{"formula": "CuScY", "sg": "Pnma", "xc": "DFT (r2SCAN)", "Y 4d PDOS at EF (states/eV/Y atom)": 0.73, "Sc 3d PDOS at EF (states/eV/Sc atom)": 0.76, "Cu 3d PDOS at EF (states/eV/Cu atom)": 0.058}
{"formula": "ordered ScGa₀.₅Al₀.₅", "sg": "Pmma", "xc": "DFT (r2SCAN)", "absorptive part of the interband relative permittivity at 0.5 eV": 12, "absorptive part of the interband relative permittivity at 0.75 eV": 16, "absorptive part of the interband relative permittivity at 1 eV": 21, "absorptive part of the interband relative permittivity at 1.25 eV": 29, "absorptive part of the interband relative permittivity at 1.5 eV": 42, "absorptive part of the interband relative permittivity at 2 eV": 28}
{"formula": "BaCaMnS₃", "sg": "Pnma", "xc": "DFT (r2SCAN)", "abs(CQ) for Ca [MHz]": 0.640, "highest-frequency Ca NQR line [MHz]": 0.136, "Vzz(Mn) [×10²¹ V/m²]": -0.65, "EFG asymmetry parameter η at the Mn site": 0.87, "abs(CQ) for Mn [MHz]": 5.18, "highest-frequency Mn NQR line [MHz]": 1.40}
{"formula": "FeO₇P₂Zn", "sg": "P1̄", "xc": "r²SCAN+U", "bulk modulus K [GPa]": 113}
{"formula": "CaCuRu", "sg": "Imma", "xc": "DFT (r2SCAN)", "bulk modulus K [GPa]": 110}
{"formula": "ScSbTe3", "sg": "Pnma", "xc": "HSE06 + spin-orbit coupling", "σ/τ (undoped, 600 K) [×10¹⁸ per Ω m s]": 0.00069, "σ/τ (undoped, 900 K) [×10¹⁸ per Ω m s]": 0.024}
{"formula": "Rb₂Se₃", "sg": "Cmc2₁", "xc": "r²SCAN + spin-orbit coupling", "remark": "The undoped crystal's own electrons and holes change the coefficient by 10 μV/K or more up to 10¹⁹ per cm³ at 900 K, and the second set's often at heavier doping and lower temperature too. Those values, of which some even have their sign reversed, hang on the gap, and on giving electrons and holes the same relaxation time. r2SCAN usually makes a gap too narrow. HSE06 gives these bands a gap of 1.55 eV", "number density of carriers of each sign without doping at 600 K [cm⁻³]": 1.7e+16, "number density of carriers of each sign without doping at 900 K [cm⁻³]": 7.7e+17}
{"formula": "Sr2Mg5Ag4", "sg": "Immm", "xc": "DFT (r2SCAN)", "4d orbital population per Ag atom (occupied states)": 9.9, "occupied Ag 4d band center relative to the Fermi level [eV]": -5.07}
{"formula": "SiTa₃Te₆", "sg": "Pnma", "case": "(010) slab", "xc": "r²SCAN+rVV10", "work function Φ [eV]": 4.81}
{"formula": "As₄Ba₂CeU", "sg": "P2/m", "xc": "r²SCAN+rVV10", "absolute local spin moment on Ce including SOC [μ_B]": 0.65, "absolute local spin moment on U including SOC [μ_B]": 1.71}
{"formula": "Ca2Cu4Zn3Ga", "sg": "P-4m2", "xc": "DFT (r2SCAN)", "plasma frequency ωp [eV]": 5.69, "rms band velocity at the Fermi level [×10⁵ m/s]": 7.29, "interconnect figure of merit ρλ [×10⁻¹⁶ Ω m²]": 11.8, "minimum unscreened plasma frequency [eV]": 4.65, "maximum plasma frequency [eV]": 6.14, "product of resistivity and electron mean free path along the most favourable axis [×10⁻¹⁶ Ω m²]": 9.96}
{"formula": "MnNaSb", "sg": "P4/nmm", "xc": "r²SCAN + spin-orbit coupling", "magnetic anisotropy energy density [MJ/m³]": 0.92, "magnetocrystalline anisotropy (MCA) [meV per magnetic atom]": 0.43}